Computed values

PET-OMAD-S (machine-learned potential) run on gallium monoxide (GaO) in I4/mmm finished: cell volume = 110.1 Å³, number of atoms in the cell = 8
revPBE run on t-zirconia finished: cell volume = 70.79 Å³, number of formula units Z = 2
DFT (r2SCAN) run on CaY₃Zr₂N₆ in C2/m finished: cell volume (24 atoms) = 326.8 Å³
DFT (r2SCAN) run on Hf₆Co₅Ni in Immm finished: cell volume (Z = 2) = 381.6 Å³
DFT (r2SCAN) run on ScZrTiOs₃ in I4/mmm finished: cell volume (Z = 4) = 387.6 Å³
DFT-PBE run on fcc nickel finished: cell volume = 43.64 Å³, number of atoms in the cell = 4
DFT (r2SCAN) run on In₂Al₄N₅As in P3m1 finished: cell volume = 164.8 Å³, number of atoms in the cell = 12
DFT-PBEsol run on PtPdSb4 in P4/mmm finished: cell volume (Z = 1) = 140.0 Å³
HSE06+D3 run on AgAsS₂ in Pnma finished: cell volume (Z = 4) = 327.7 Å³, volume per atom = 20.48 Å³
DFT-PBEsol run on Ga₆AsSb₅ in Cm finished: cell volume (Z = 2) = 661.0 Å³
PBEsol+D3 run on SrGa₂P₂ in P6₃/mmc finished: cell volume = 218.1 Å³, number of formula units Z = 2, volume per atom = 21.81 Å³
DFT (r2SCAN) run on NdCo₁₂B₆ in R3̄m finished: cell volume (hexagonal axes) = 563.7 Å³, number of atoms in the cell = 57, volume per atom = 9.890 Å³
DFT-PBE run on CsCl-type barium sulfide finished: cell volume (2 atoms) = 57.34 Å³, volume per atom = 28.67 Å³
r2SCAN+rVV10 run on Mn3Ru3Ge2 in Amm2 (remark: doubtful) finished: cell volume (16 atoms) = 221.0 Å³, volume per atom = 13.81 Å³
DFT-PBEsol run on MgCuZn₂O₄ in P3m1 finished: cell volume = 93.57 Å³, number of formula units Z = 1
DFT (r2SCAN) run on sodium hydrogen selenide (NaHSe) in P2₁/m finished: cell volume = 115.9 Å³, number of atoms in the cell = 6, volume per atom = 19.32 Å³
MACE-MPA-0 (machine-learned potential) run on Cd₂Sc₃Ag in P4/mmm finished: cell volume (6 atoms) = 130.0 Å³
DFT (r2SCAN) run on GdNb₄C₅ in R3̄m finished: cell volume (hexagonal axes, 30 atoms) = 362.4 Å³
r2SCAN+rVV10 run on GaCl₂I in C2/m (remark: doubtful: it relaxed to a cell whose proportions differ from the given one's by over 8%) finished: cell volume = 537.3 Å³, number of atoms in the cell = 16, volume per atom = 33.58 Å³
r2SCAN+rVV10 run on SrNi₂O₅ in C2/c finished: cell volume = 757.8 Å³, number of formula units Z = 8
MACE-MPA-0 (machine-learned potential) run on Y₂ScInN₄ in Cm finished: cell volume (16 atoms) = 216.6 Å³
BEEF-vdW run on Sc₂Ni₃Sn₂ in Cm finished: cell volume = 242.2 Å³, number of formula units Z = 2, volume per atom = 17.30 Å³
hybrid DFT (HSE06) run on beta-cristobalite-type GeO2 in I-42d finished: cell volume (12 atoms) = 198.7 Å³, volume per atom = 16.56 Å³
mBEEF run on Ba2SrLu4O9 in R3 finished: cell volume (hexagonal axes) = 768.0 Å³, number of atoms in the cell = 48
DFT-PBE run on ThCr2Si2-type LaIr₂Si₂ finished: cell volume (10 atoms) = 177.7 Å³, volume per atom = 17.77 Å³
optB88-vdW run on AgSc2AsSe2 in I-4m2 finished: cell volume (12 atoms) = 334.6 Å³
MACE-MPA-0 (machine-learned potential) run on Ti₃Ni₂Cu in P3̄m1 finished: cell volume = 84.22 Å³, number of atoms in the cell = 6
PET-OMAD-S (machine-learned potential) run on lithium niobate (LiNbO₃) in P4mm finished: cell volume (Z = 1) = 62.35 Å³, volume per atom = 12.47 Å³
r2SCAN+D3 run on CeCu₂Si₂ in I4/mmm finished: cell volume = 160.7 Å³, number of atoms in the cell = 10, volume per atom = 16.07 Å³
DFT (r2SCAN) run on AgZn₂Al in R3̄m finished: cell volume (hexagonal axes, 12 atoms) = 185.9 Å³
PBE+D3(BJ) run on AuBiH₄ in Cmmm finished: cell volume (12 atoms) = 151.7 Å³, volume per atom = 12.64 Å³
DFT (r2SCAN) run on Sc₆Ru₅Pd in Immm finished: cell volume (Z = 2) = 395.0 Å³